Simulation summary

cubic scandium [#229]; SevenNet-0 (machine-learned potential); unit-cell volume (2 atoms): 49.66 Å³; volume per atom: 24.83 Å³
rhombohedral Na3Zr2Sn2N5 [#160]; r2SCAN; unit-cell volume (hexagonal axes): 544.3 Å³; number of atoms in the cell: 36